DFT results

[PET-OMAD-S (machine-learned potential)] CdAgSb (F-43m): softest optical mode frequency at q = 0 (negative if unstable) = 89.58 1/cm
[PET-OMat-S (machine-learned potential)] Al2NP (Pmc21): softest optical mode frequency at q = 0 (negative if unstable) = 129.3 1/cm